First-principles data

formula & symmetry & system & theory & remark & ω$_{max}$(Γ) [1/cm] \\
\hline
thorium nitride fluoride & R$\bar{3}$m & +2.25% biaxial strain parallel to (0001) & SevenNet-0 (machine-learned potential) & without LO-TO splitting & 558 \\
ordered PbS$_{0.2}$Te$_{0.8}$ & C2/m & - & PBEsol & without LO-TO splitting & 158 \\
BaAu & P6$_3$/mmc & - & SG4 & without LO-TO splitting & 148 \\
CrCo$_5$ & P4/mmm & - & MEAM (force field) & without LO-TO splitting & 240 \\